Computed values

RbSrBeF5 (P3m1); r²SCAN; clamped-ion dielectric permittivity ε(∞) 2.11; min ω$_{opt}$(Γ) 70 cm^-1; highest zone-centre vibrational frequency including the LO shift 962 cm^-1; average frequency ω$_{avg}$ of the polar lattice vibrations 106 cm^-1
orthorhombic Gd$_2$NiAu (Amm2, No. 38); r²SCAN; mass density 10.47 g/cm3; decomposition energy (negative if stable) 31 meV atom⁻¹; E$_{coh}$ 4.60 eV/atom; D(E$_F$) 0.70 per eV per atom
tetragonal TiReOsSb (P4/nmm, No. 129), element: Sb; a learned potential, harmonic, on a structure that the potential relaxed and DFT didn't; frequency of the softest zone-centre optic mode with a machine-learning interatomic potential (negative when imaginary) 102 cm^-1; ML-potential frequency of the top Gamma-point phonon excluding the LO shift 313 cm^-1; MLIP-predicted frequency of the softest cell-doubling mode (negative for an unstable mode) 73 cm^-1; MLIP minimum phonon frequency ω$_{min}$ (negative if imaginary, otherwise 0) 0 cm^-1; highest phonon frequency from a machine-learned interatomic potential 315 cm^-1; average vibrational frequency calculated with a machine-learned force field 176 cm^-1
Ag2CeBr6 (P-31m); r²SCAN+rVV10 with independent particles and r²SCAN+rVV10's gap; ε$_∞$ (IPA) 6.55; variation of the optical absorption onset with polarisation 0.02 eV
(100) tetragonal Hg$_3$SeTe$_2$ surface (I$\bar{4}$m2, No. 119), 9.0 Å slab; r²SCAN; surface energy σ 0.14 J m-2
rhombohedral Ca$_3$H$_4$(CN$_2$) (R$\bar{3}$m, No. 166); r²SCAN+rVV10; calculated E$_g$ (direct) 3.14 eV
L12 LaPd$_3$; AM05 (remark: without LO-TO splitting); highest Γ-point phonon frequency 160 cm^-1
hexagonal Au$_2$AgSn (P$\bar{6}$m2, No. 187); GGA-PBEsol; V/N 21.1 A^3/atom